{"compound": "Lu2(CN2)Cl4", "space_group": "C2/m, #12", "method": "r2SCAN+D4", "unit cell volume [Å³]": 466.7, "number of atoms in the cell": 18}
{"compound": "Al6AsP5", "space_group": "P31m, #157", "method": "GFN1-xTB (tight binding)", "conventional cell volume (Z = 1) [Å³]": 257.3}
{"compound": "SnSi5C6", "space_group": "P3m1, #156", "method": "DFT-PBEsol", "volume of the unit cell [Å³]": 134.7, "number of formula units Z": 1}
{"compound": "Hf3P4", "space_group": "I-43d, #220", "method": "DFT-r2SCAN", "unit-cell volume [Å³]": 479.6, "number of formula units Z": 4, "volume per atom [Å³]": 17.13}
{"compound": "GdNbSiN4", "space_group": "Pna21", "method": "DFT-r2SCAN", "unit cell volume (28 atoms) [Å³]": 371.6}
{"compound": "CsCl-type LiPb", "method": "DFT-r2SCAN", "unit-cell volume (2 atoms) [Å³]": 44.38}
{"compound": "Pb2HfZrO6", "space_group": "R3, #146", "method": "mBEEF", "remark": "doubtful: it relaxed to a cell whose proportions differ from the given one's by over 8%", "volume of the unit cell (hexagonal axes) [Å³]": 543.2, "number of formula units Z": 3}
{"compound": "ZrWN2", "space_group": "P-3m1, #164", "method": "DFT-PBE", "volume of the unit cell (4 atoms) [Å³]": 44.47}
{"compound": "Cd2Ga2Sn3", "space_group": "P-1, #2", "method": "DFT-PBEsol", "volume of the unit cell (7 atoms) [Å³]": 166.0}
{"compound": "NiAu4Sn10", "space_group": "R-3m, #166", "method": "DFT-r2SCAN", "conventional cell volume (hexagonal axes, 45 atoms) [Å³]": 1090}
{"compound": "Eu2ZnAs2", "space_group": "P63mc, #186", "method": "PBE+U", "unit cell volume (10 atoms) [Å³]": 268.7, "volume per atom [Å³]": 26.87}
{"compound": "Fe9ZnGe2", "space_group": "I4/mmm, #139", "method": "DFT-r2SCAN", "volume of the conventional unit cell [Å³]": 290.4, "number of formula units Z": 2}
{"compound": "MoRuNi2", "space_group": "Pmmm, #47", "method": "MACE-MPA-0 (machine-learned potential)", "cell volume V (4 atoms) [Å³]": 51.66, "volume per atom [Å³]": 12.91}
{"compound": "MnFe2Al3", "space_group": "P4/mmm", "method": "DFT-r2SCAN", "remark": "doubtful: it relaxed to a cell whose proportions differ from the given one's by over 8%", "unit-cell volume [Å³]": 78.60, "number of atoms in the cell": 6}
{"compound": "Pb2Zn2STe2Se", "space_group": "Pm, #6", "method": "DFT (LDA)", "cell volume V [Å³]": 218.6, "number of formula units Z": 1}
{"compound": "SbI2F", "space_group": "Imm2, #44", "method": "rev-vdW-DF2", "cell volume [Å³]": 276.4, "number of atoms in the cell": 8}
{"compound": "Li7Au2", "space_group": "P-31m, #162", "method": "DFT-PBEsol", "conventional cell volume [Å³]": 147.5, "number of atoms in the cell": 9}
{"compound": "Pd2Cu2Sn", "space_group": "I4mm", "method": "DFT-PBEsol", "unit cell volume [Å³]": 146.3, "number of atoms in the cell": 10, "volume per atom [Å³]": 14.63}
{"compound": "Bi2FeO6", "space_group": "P-1", "method": "DFT-r2SCAN", "cell volume V [Å³]": 271.8, "number of formula units Z": 2}
{"compound": "BaRuBi2", "space_group": "I4/mmm, #139", "method": "DFT-PBE", "conventional cell volume (Z = 4) [Å³]": 502.7, "volume per atom [Å³]": 31.42}
{"compound": "HfNbN2", "space_group": "P-6m2, #187", "method": "RPBE", "conventional cell volume [Å³]": 45.88, "number of formula units Z": 1}
{"compound": "Pb4Hf3ZrO12", "space_group": "I4mm", "method": "DFT-PBEsol", "cell volume V [Å³]": 564.4, "number of formula units Z": 2}
{"compound": "Hg2Zn2S3Te", "space_group": "Cm", "method": "SevenNet-l3i5 (machine-learned potential)", "unit cell volume (16 atoms) [Å³]": 410.9}
{"compound": "AuGaTe2", "space_group": "I-42d, #122", "method": "DFT-r2SCAN", "unit cell volume (Z = 4) [Å³]": 481.3}
{"compound": "Sr2HfZrO6", "space_group": "R3m, #160", "method": "SevenNet-0 (machine-learned potential)", "volume of the unit cell (hexagonal axes) [Å³]": 436.1, "number of formula units Z": 3}
{"compound": "ZnNi12O6(OH)10F4", "space_group": "C2/m, #12", "method": "r2SCAN+U", "unit cell volume [Å³]": 737.0, "number of formula units Z": 2}
{"compound": "ζ-dimanganese nitride", "method": "DFT-r2SCAN", "unit-cell volume [Å³]": 133.1, "number of formula units Z": 4}
{"compound": "Ca2Fe2O5", "space_group": "Pnma", "method": "DFT-r2SCAN", "unit-cell volume [Å³]": 444.6, "number of formula units Z": 4}
{"compound": "CuTa2S4", "space_group": "P3m1, #156", "method": "r2SCAN+rVV10", "unit cell volume (Z = 1) [Å³]": 123.1, "volume per atom [Å³]": 17.59}
{"compound": "titanium orthosilicate", "space_group": "P-3m1, #164", "method": "SevenNet-l3i5 (machine-learned potential)", "volume of the conventional unit cell (12 atoms) [Å³]": 247.4}
{"compound": "LiAuS2", "space_group": "Pnnm", "method": "DFT-PBEsol", "unit cell volume [Å³]": 150.9, "number of atoms in the cell": 8}
{"compound": "Cu2TlSe2", "space_group": "I4/mmm, #139", "method": "DFT-PBE", "volume of the unit cell [Å³]": 218.8, "number of formula units Z": 2, "volume per atom [Å³]": 21.88}